crystal & symmetry & method & result \\
\hline
tetragonal RbGa₃ & #119 & r2SCAN & phonon free energy Fph(50 K) 22 meV/atom; phonon free energy Fph(100 K) 16 meV/atom; phonon free energy Fph(200 K) -11 meV/atom; phonon free energy Fph(298 K) -48 meV/atom; phonon free energy Fph(600 K) -208 meV/atom; phonon free energy Fph(1000 K) -479 meV/atom \\
tetragonal Mg₂Zn₃SeS₄ & #119 & r2SCAN & phonon free energy Fph(50 K) 39 meV/atom; phonon free energy Fph(100 K) 36 meV/atom; phonon free energy Fph(200 K) 20 meV/atom; phonon free energy Fph(600 K) -126 meV/atom; phonon free energy Fph(1000 K) -344 meV/atom \\
AgSbO3 & C2/m & r2SCAN & phonon free energy Fph(50 K) 62 meV/atom; phonon free energy Fph(100 K) 59 meV/atom; phonon free energy Fph(200 K) 46 meV/atom; phonon free energy Fph(298 K) 26 meV/atom; phonon free energy Fph(600 K) -73 meV/atom; phonon free energy Fph(1000 K) -260 meV/atom \\
trigonal Cr₂S₃ & - & r2SCAN & phonon free energy Fph(50 K) 47 meV/atom; phonon free energy Fph(100 K) 46 meV/atom; phonon free energy Fph(200 K) 36 meV/atom; phonon free energy Fph(298 K) 16 meV/atom; phonon free energy Fph(600 K) -85 meV/atom; phonon free energy Fph(1000 K) -276 meV/atom \\